Calculated properties

compound	symmetry	method	result
CaIn2Bi2	P63/mmc, #194	r2SCAN+rVV10	shear modulus μ 20.3 GPa; Young's modulus (Y) 51.7 GPa; Poisson coefficient 0.28; density 6.77 g/cm3; K 38.4 GPa; universal anisotropy factor A_U 0.03
Y4ZrN5	I4/m, #87	r2SCAN+rVV10	shear modulus μ 142 GPa; Young's modulus (Y) 341 GPa
Ba4CoNbO8	Cmmm, #65	r2SCAN+U	shear modulus μ 49.0 GPa; Young's modulus (Y) 127 GPa; Poisson coefficient 0.29; density 6.21 g/cm3; K 101 GPa; universal anisotropy factor A_U 0.21
La2Ir4ZnGe3	P-4m2, #115	r²SCAN	shear modulus μ 44.6 GPa; Young's modulus (Y) 122 GPa; Poisson coefficient 0.37; density 11.9 g/cm3; K 158 GPa; universal anisotropy factor A_U 0.32
LaAgBiSb	P4/nmm, #129	r2SCAN+rVV10	shear modulus μ 34.9 GPa; Young's modulus (Y) 88.9 GPa; Poisson coefficient 0.27; density 8.77 g/cm3; K 63.8 GPa; universal anisotropy factor A_U 0.36
Sr3Ga2Al3	P63/mmc, #194	r²SCAN	shear modulus μ 31.8 GPa; Young's modulus (Y) 77.4 GPa; Poisson coefficient 0.22; density 3.95 g/cm3; K 45.4 GPa; universal anisotropy factor A_U 0.04
YThAu2AlSn	P-4m2	r²SCAN	shear modulus μ 35 GPa; Young's modulus (Y) 93 GPa
Y3Pd2Ga	P4/mmm, #123	r²SCAN	shear modulus μ 34.1 GPa; Young's modulus (Y) 90.3 GPa; Poisson coefficient 0.32; density 6.94 g/cm3; K 85.9 GPa; universal anisotropy factor A_U 0.06
BaSrAuAs	F-43m, #216	r2SCAN+rVV10	shear modulus μ 25.2 GPa; Young's modulus (Y) 63.6 GPa; Poisson coefficient 0.26; density 7.08 g/cm3; K 44.9 GPa; universal anisotropy factor A_U 0.47
C3H6N8Na2O4	P-1, #2	r2SCAN+rVV10	shear modulus μ 9.6 GPa; Young's modulus (Y) 25.8 GPa; Poisson coefficient 0.34; density 1.86 g/cm3; K 20.0 GPa; universal anisotropy factor A_U 6.0
Y6GeAs5	C2/m	r²SCAN	shear modulus μ 46.0 GPa; Young's modulus (Y) 116 GPa; Poisson coefficient 0.26; density 5.47 g/cm3; K 79.3 GPa; universal anisotropy factor A_U 0.93
Ba3NiZn3	C2/m, #12	r²SCAN	shear modulus μ 7.6 GPa; Young's modulus (Y) 20.6 GPa; Poisson coefficient 0.35; density 5.28 g/cm3; K 22.0 GPa; universal anisotropy factor A_U 0.77